Simulation summary

* InSc3O6 (space group R3, No. 146): TM optical transition energy (median) 7.761 eV
* SnAg2MgSe4 (space group C2, No. 5): r2SCAN-L optical transition energy (median) 4.311 eV
* Al5In2P6As (space group R3m, No. 160): TASK optical transition energy (median) 5.818 eV
* bismuth titanate (Bi4Ti3O12) (space group I4/mmm, No. 139), at 7.5 GPa: PBEsol optical transition energy (median) 5.569 eV
* CdPb3Se4 (space group Amm2, No. 38), at 4 GPa: r2SCAN+rVV10 optical transition energy (median) 3.039 eV
* α-vanadium(V) oxide: r2SCAN optical transition energy (median) 5.909 eV
* Mg2BeSeTe2 (space group Imm2, No. 44), +2.4% biaxial strain in the (010) plane: PBEsol optical transition energy (median) 5.025 eV, strain energy per atom 7.249 meV per atom, half-trace of the in-plane stress tensor (compression negative) 1.809 GPa
* Bi2SrS4 (space group Cmcm, No. 63): PBEsol optical transition energy (median) 3.325 eV
* triclinic CaGe2O5: PBEsol optical transition energy (median) 9.465 eV